Simulation summary

Compound	Symmetry	Case	Functional	Remark	Binding energy ($\mathrm{La_{Hf}}^{-}$ + $\mathrm{Ta_{Hf}}^{5-}$ ⇌ ($\mathrm{La_{Hf}}$–$\mathrm{Ta_{Hf}}$)$^{6-}$, > 0 is attractive) [eV]
polar orthorhombic hafnium oxide	Pca2$_{1}$, orthorhombic	complex formed by La incorporated on the Hf sublattice and Ta incorporated on the Hf sublattice	HSE06	some electrons of La_Hf–Ta_Hf(-6) may be the host's own; La_Hf–Ta_Hf(-6) may not be converged; some electrons of Ta_Hf(-5) may be the host's own; Ta_Hf(-5) may not be converged	-0.28